Calculated properties

Compound	Symmetry	Case	Method	Result
tetragonal CaRh₂Ge₂	I4/mmm	hole-type charge carriers	HSE06+SOC	highest power factor over relaxation time (300 K) 0.0024 ×10¹⁰ W/(m K² s); highest power factor over relaxation time (600 K) 0.013 ×10¹⁰ W/(m K² s); highest power factor over relaxation time (900 K) 0.037 ×10¹⁰ W/(m K² s)
rhombohedral K₃Bi₃TiS₈	R3̄m	-	r²SCAN+rVV10	electrons per atom (filled shells, K 3p) 6.0; band centre from the valence band top (filled shells, K 3p) -13.30 eV; electrons per atom (filled shells, Bi 6s) 2.0; band centre from the valence band top (filled shells, Bi 6s) -9.76 eV; electrons per atom (filled shells, Bi 6p) 2.1; electrons per atom (filled shells, Ti 3d) 2.5
Ba4YCo3O12	C2/m	-	r²SCAN	magnetisation 0.17 T; spin polarisation at Fermi level -100 %
orthorhombic PtAg₅Zn₆	Immm	-	r²SCAN	reflectance (450 nm) 44 %; reflectance (550 nm) 81 %; reflectance (633 nm) 90 %; reflectance (650 nm) 91 %
orthorhombic Rb₃CoO₂	Pnma	-	r²SCAN	electron density of states mass 3.3 m_e; effective density of conduction states at 300 K 1.5e+20 per cm³; distance to the next conduction band of its spin 0.00 eV; hole density of states mass 31 m_e; effective density of valence states at 300 K 4.3e+21 per cm³; distance to the next valence band of its spin 0.00 eV
trigonal TbErCu₂O₄	P3̄m1	-	r²SCAN	volume 15.2 Å³ per atom
monoclinic YBiO₄	P2/c	at a temperature of 600 K	r²SCAN	lattice thermal conductivity within one 100 nm grain (a) 1.9 W/(m K); lattice thermal conductivity within one 100 nm grain (b) 1.4 W/(m K); lattice thermal conductivity within one 100 nm grain (c) 1.9 W/(m K)
cubic ZrO₂(110)/spinel MgSc₂S₄(110) interface	-	-	r²SCAN+rVV10	work of separation 1.74 J/m²; shortest distance across 1.97 Å; interface dipole -1.04 eV
monoclinic CuCdGaS₃	Cm	-	HSE06+SOC	undoped conductivity over relaxation time (900 K) 0.0011 ×10¹⁸ per Ω m s
Sr2BN2Cl	Pnma	neutral B vacancy, B-rich	r²SCAN	unrelaxed formation energy 8.13 eV; change of net moment 1 μB
rhombohedral YCr(BO₃)₂	R3̄	-	r²SCAN+U	bulk modulus 177 GPa
monoclinic InAl₂C	C2/m	-	vdW-DF2	density of states within about 0.4 eV of the Fermi level 0.137 states/eV per atom
monoclinic Cs₃US₄	P2/c	-	r²SCAN+rVV10	formation energy -1.61 eV per atom
hexagonal Tb₃WO₆(BO₃)	P6₃	at a temperature of 300 K	r²SCAN	median free path (heat carriers) 27 nm; median speed (heat carriers) 2.7 km/s; median lifetime (heat carriers) 8.8 ps
orthorhombic TaRuIrPt	Pmmm	-	r²SCAN	reflectance (450 nm) 61 %; reflectance (550 nm) 61 %; reflectance (633 nm) 58 %; reflectance (650 nm) 58 %
Y2NiPtC	P4/mmm	-	r²SCAN	bulk modulus 129 GPa